First-principles data

r²SCAN+U predicts that nickel orthophosphate (Ni₃(PO₄)₂) (R3̄m) has a mean Li half-cell voltage on discharge to 1.5 V of 2.77 V, a specific capacity for lithium down to 1.5 V of 439 mAh/g, a volumetric change when discharged against lithium to a 1.5 V cut-off of 48 % and a proportion of total capacity available from complete Ni reduction of 100 %.
r²SCAN+U gives cobaltous arsenate (Co₃(AsO₄)₂) (R3̄m) a mean Li half-cell voltage on discharge to 1.5 V of 2.65 V, a specific capacity for lithium down to 1.5 V of 354 mAh/g, a volumetric change when discharged against lithium to a 1.5 V cut-off of 41 % and a proportion of total capacity available from complete Co reduction of 100 %.